At the r2SCAN+rVV10 level, Mg3CdSe4 [Pmn2_1, no. 31] (temperature: 300) shows a c-axis lattice thermal conductivity at 300 K from the Boltzmann transport equation with r2SCAN of 6.61 W/m·K.
At the DFT-r2SCAN level, Zn16SnP12 [C2/c, no. 15] (temperature: 300) shows a c-axis lattice thermal conductivity at 300 K from the Boltzmann transport equation with r2SCAN of 0.68 W/m·K.
At the r2SCAN+rVV10 level, HgCdS2 [P-4m2, no. 115] (temperature: 300) shows a c-axis lattice thermal conductivity at 300 K from the Boltzmann transport equation with r2SCAN of 0.63 W/m·K.
At the DFT-r2SCAN level, Al2SbAs [I-42d, no. 122] (temperature: 300) shows a c-axis lattice thermal conductivity at 300 K from the Boltzmann transport equation with r2SCAN of 40.73 W/m·K.
According to DFT-r2SCAN, HfZrO4 (hafnium zirconate) [I-4m2, no. 119] (temperature: 300) has a c-axis lattice thermal conductivity at 300 K from the Boltzmann transport equation with r2SCAN of 6.89 W/m·K.